First-principles data

* monoclinic Sn₂La₆Te₃Se (C2/m, monoclinic): r2SCAN+rVV10 electrons per atom (filled shells, Sn 5p) 3.0, band centre from the Fermi level (filled shells, Sn 5p) -1.34 eV, electrons per atom (filled shells, Te 5s) 1.6, band centre from the Fermi level (filled shells, Te 5s) -11.94 eV, electrons per atom (filled shells, Te 5p) 4.4, band centre from the Fermi level (filled shells, Te 5p) -3.67 eV
* tetragonal GaCuRh₂ (P4/mmm, tetragonal): r2SCAN meta-GGA electrons per atom (filled shells, Ga 4p) 2.1, band centre from the Fermi level (filled shells, Ga 4p) -4.05 eV
* NiPdGaAl (P4mm): r2SCAN meta-GGA electrons per atom (filled shells, Ga 4p) 2.3, band centre from the Fermi level (filled shells, Ga 4p) -4.55 eV, electrons per atom (filled shells, Al 3p) 2.3, band centre from the Fermi level (filled shells, Al 3p) -4.55 eV
* WNi9Ga2 (P4/mmm): r2SCAN meta-GGA electrons per atom (filled shells, Ga 4p) 2.5, band centre from the Fermi level (filled shells, Ga 4p) -4.39 eV
* Rh5Zn4Ga (P4/mmm): r2SCAN meta-GGA electrons per atom (filled shells, Rh 4d) 8.6, band centre from the Fermi level (filled shells, Rh 4d) -2.09 eV, electrons per atom (filled shells, Zn 3d) 10, band centre from the Fermi level (filled shells, Zn 3d) -6.74 eV, electrons per atom (filled shells, Ga 4s) 1.0, band centre from the Fermi level (filled shells, Ga 4s) -7.47 eV
* PrVO4 (I41/amd): r2SCAN meta-GGA electrons per atom (filled shells, Pr 5d) 1.1, band centre from the valence band top (filled shells, Pr 5d) -2.37 eV, electrons per atom (filled shells, V 3d) 2.9, band centre from the valence band top (filled shells, V 3d) -2.82 eV, electrons per atom (filled shells, O 2p) 4.8, band centre from the valence band top (filled shells, O 2p) -1.75 eV
* orthorhombic Pd₃Ca₂Si₅ (Ibam, orthorhombic): r2SCAN meta-GGA electrons per atom (filled shells, Pd 4d) 9.3, band centre from the Fermi level (filled shells, Pd 4d) -4.29 eV, electrons per atom (filled shells, Si 3p) 3.0, band centre from the Fermi level (filled shells, Si 3p) -3.70 eV
* Y2Ir4AlSi3 (P-4m2): r2SCAN meta-GGA electrons per atom (filled shells, Y 4d) 2.0, band centre from the Fermi level (filled shells, Y 4d) -3.00 eV, electrons per atom (filled shells, Ir 5d) 8.2, band centre from the Fermi level (filled shells, Ir 5d) -3.40 eV, electrons per atom (filled shells, Al 3p) 2.1, band centre from the Fermi level (filled shells, Al 3p) -4.11 eV
* orthorhombic Nd₃N₂SeBr (Pnma, orthorhombic): r2SCAN+rVV10 electrons per atom (filled shells, Br 4p) 5.4, band centre from the valence band top (filled shells, Br 4p) -4.36 eV
* orthorhombic InSr₂SbSe₅ (Cmc2₁, orthorhombic): r2SCAN+rVV10 electrons per atom (filled shells, In 5s) 1.0, band centre from the valence band top (filled shells, In 5s) -6.48 eV, electrons per atom (filled shells, In 5p) 1.6, electrons per atom (filled shells, Sb 5s) 1.9, band centre from the valence band top (filled shells, Sb 5s) -8.20 eV, electrons per atom (filled shells, Sb 5p) 2.4
* PdCuAu (I4mm): r2SCAN meta-GGA electrons per atom (filled shells, Pd 4d) 9.5, band centre from the Fermi level (filled shells, Pd 4d) -2.35 eV, electrons per atom (filled shells, Cu 3d) 9.8, band centre from the Fermi level (filled shells, Cu 3d) -2.25 eV, electrons per atom (filled shells, Au 5d) 9.7, band centre from the Fermi level (filled shells, Au 5d) -4.36 eV
* monoclinic BiLuYb₂O₆ (P2₁/c, monoclinic): r2SCAN meta-GGA electrons per atom (filled shells, O 2p) 4.9, band centre from the valence band top (filled shells, O 2p) -2.82 eV
* monoclinic C₁₂H₈CoN₁₀ (C2/m, monoclinic): r2SCAN+rVV10 electrons per atom (filled shells, Co 3d) 7.4, band centre from the valence band top (filled shells, Co 3d) -1.50 eV, electrons per atom (filled shells, C 2p) 2.3, band centre from the valence band top (filled shells, C 2p) -6.06 eV, electrons per atom (filled shells, N 2p) 3.2, band centre from the valence band top (filled shells, N 2p) -5.01 eV
* monoclinic KSeO₂Cl (P2₁/m, monoclinic): r2SCAN meta-GGA electrons per atom (filled shells, O 2p) 4.8, band centre from the valence band top (filled shells, O 2p) -2.32 eV
* PuOCl2 (Immm): r2SCAN+rVV10 electrons per atom (filled shells, Pu 6d) 1.4, band centre from the valence band top (filled shells, Pu 6d) -3.79 eV, electrons per atom (filled shells, Pu 5f) 4.9, band centre from the valence band top (filled shells, Pu 5f) -1.37 eV, electrons per atom (filled shells, O 2p) 4.5, band centre from the valence band top (filled shells, O 2p) -3.39 eV
* cubic Ga₆MnLa₂ (Fm3̄m, cubic): r2SCAN meta-GGA electrons per atom (filled shells, Ga 4s) 1.1, band centre from the Fermi level (filled shells, Ga 4s) -6.03 eV, electrons per atom (filled shells, Ga 4p) 2.0, band centre from the Fermi level (filled shells, Ga 4p) -2.82 eV
* monoclinic Zn₈Au₂Pt (C2/m, monoclinic): r2SCAN meta-GGA electrons per atom (filled shells, Pt 5d) 9.4, band centre from the Fermi level (filled shells, Pt 5d) -3.58 eV, electrons per atom (filled shells, Au 5d) 9.8, band centre from the Fermi level (filled shells, Au 5d) -5.18 eV, electrons per atom (filled shells, Zn 3d) 10, band centre from the Fermi level (filled shells, Zn 3d) -7.73 eV
* monoclinic Cr₈FeMn₃O₁₆ (Cm, monoclinic): r2SCAN+U electrons per atom (filled shells, Mn 3d) 5.2, band centre from the valence band top (filled shells, Mn 3d) -2.87 eV, electrons per atom (filled shells, Fe 3d) 6.2, band centre from the valence band top (filled shells, Fe 3d) -3.55 eV, electrons per atom (filled shells, Cr 3d) 4.1, band centre from the valence band top (filled shells, Cr 3d) -2.89 eV
* monoclinic Zn₂LiKCl₆ (C2/c, monoclinic): r2SCAN+rVV10 electrons per atom (filled shells, K 3p) 6.0, band centre from the valence band top (filled shells, K 3p) -10.98 eV, electrons per atom (filled shells, Zn 3d) 10, band centre from the valence band top (filled shells, Zn 3d) -4.91 eV, electrons per atom (filled shells, Cl 3p) 5.7, band centre from the valence band top (filled shells, Cl 3p) -1.34 eV
* monoclinic Pu₂Na₂O₇ (C2/m, monoclinic): r2SCAN+U electrons per atom (filled shells, Pu 6d) 1.5, band centre from the valence band top (filled shells, Pu 6d) -3.82 eV, electrons per atom (filled shells, Pu 5f) 4.8, band centre from the valence band top (filled shells, Pu 5f) -1.76 eV, electrons per atom (filled shells, O 2p) 4.5, band centre from the valence band top (filled shells, O 2p) -2.86 eV
* ErMn6Sn6 (P6/mmm): r2SCAN meta-GGA electrons per atom (filled shells, Er 5d) 2.4, band centre from the Fermi level (filled shells, Er 5d) -2.62 eV, electrons per atom (filled shells, Mn 3d) 5.7, band centre from the Fermi level (filled shells, Mn 3d) -2.77 eV, electrons per atom (filled shells, Sn 5s) 1.5, band centre from the Fermi level (filled shells, Sn 5s) -7.71 eV
* rhombohedral Y₃La₅S₈ (R3̄m, rhombohedral): r2SCAN meta-GGA electrons per atom (filled shells, La 5d) 2.2, electrons per atom (filled shells, La 4f) 0.2, band centre from the Fermi level (filled shells, La 4f) -2.44 eV, electrons per atom (filled shells, Y 4d) 2.0, electrons per atom (filled shells, S 3p) 4.5, band centre from the Fermi level (filled shells, S 3p) -4.96 eV
* orthorhombic MnVTi (Imma, orthorhombic): r2SCAN meta-GGA electrons per atom (filled shells, Ti 3d) 2.9, band centre from the Fermi level (filled shells, Ti 3d) -1.38 eV, electrons per atom (filled shells, V 3d) 4.0, band centre from the Fermi level (filled shells, V 3d) -1.73 eV, electrons per atom (filled shells, Mn 3d) 5.8, band centre from the Fermi level (filled shells, Mn 3d) -2.20 eV
* monoclinic SnGa₂Pt₈ (C2/m, monoclinic): r2SCAN meta-GGA electrons per atom (filled shells, Sn 5s) 1.4, band centre from the Fermi level (filled shells, Sn 5s) -8.52 eV, electrons per atom (filled shells, Sn 5p) 2.6, band centre from the Fermi level (filled shells, Sn 5p) -4.73 eV
* monoclinic GaIn₂I₅ (Cm, monoclinic): r2SCAN+rVV10 electrons per atom (filled shells, In 5s) 1.9, band centre from the valence band top (filled shells, In 5s) -2.80 eV, electrons per atom (filled shells, In 5p) 0.9, electrons per atom (filled shells, Ga 4s) 1.1, band centre from the valence band top (filled shells, Ga 4s) -7.66 eV, electrons per atom (filled shells, Ga 4p) 1.8
* TlAg2AlF6 (R-3): r2SCAN meta-GGA electrons per atom (filled shells, Al 3p) 0.5, band centre from the valence band top (filled shells, Al 3p) -4.57 eV, electrons per atom (filled shells, F 2p) 5.7, band centre from the valence band top (filled shells, F 2p) -3.49 eV
* orthorhombic CuTl₂Cl₂F₂ (Cmce, orthorhombic): r2SCAN+U+rVV10 electrons per atom (filled shells, Tl 6s) 1.9, band centre from the valence band top (filled shells, Tl 6s) -2.84 eV, electrons per atom (filled shells, Tl 6p) 0.6, band centre from the valence band top (filled shells, Tl 6p) -3.09 eV, electrons per atom (filled shells, Cu 3d) 9.2, band centre from the valence band top (filled shells, Cu 3d) -4.00 eV
* orthorhombic CuFe₂Ge₂ (Pmma, orthorhombic): r2SCAN meta-GGA electrons per atom (filled shells, Ge 4p) 3.0, band centre from the Fermi level (filled shells, Ge 4p) -3.89 eV
* rhombohedral YLa₃O₆ (R3̄, rhombohedral): r2SCAN meta-GGA electrons per atom (filled shells, O 2p) 4.8, band centre from the valence band top (filled shells, O 2p) -1.12 eV
* orthorhombic FeTa₂B₂ (Immm, orthorhombic): r2SCAN meta-GGA electrons per atom (filled shells, Ta 5d) 4.0, band centre from the Fermi level (filled shells, Ta 5d) -3.08 eV, electrons per atom (filled shells, Fe 3d) 6.7, band centre from the Fermi level (filled shells, Fe 3d) -2.78 eV, electrons per atom (filled shells, B 2p) 2.7, band centre from the Fermi level (filled shells, B 2p) -4.21 eV
* monoclinic KGeF₃ (P2₁/m, monoclinic): r2SCAN+rVV10 electrons per atom (filled shells, F 2p) 5.6, band centre from the valence band top (filled shells, F 2p) -4.01 eV
* monoclinic In₃NiMg (P2₁/m, monoclinic): r2SCAN meta-GGA electrons per atom (filled shells, Ni 3d) 9.0, band centre from the Fermi level (filled shells, Ni 3d) -1.79 eV, electrons per atom (filled shells, In 5s) 1.2, band centre from the Fermi level (filled shells, In 5s) -5.80 eV, electrons per atom (filled shells, In 5p) 2.3, band centre from the Fermi level (filled shells, In 5p) -3.45 eV